Computed values

Compound	Symmetry	Method	Intrinsic S_aa(900 K) [μV/K]	Thermopower S (undoped, c direction, 600 K) [μV/K]	Thermopower S (undoped, c direction, 900 K) [μV/K]
WMoSe4	P-6m2	HSE06 with spin–orbit coupling	54	-810	-635